DFT results

r²SCAN predicts that Cu2ZnSnS4 (I-4) has a first-step gravimetric O$_{2}$ capacity of 1.2 %.
r²SCAN+rVV10 gives tetragonal AuPSe$_{4}$ (P4$_{2}$/mcm, No. 132) a first-step gravimetric O$_{2}$ capacity of 7.4 %.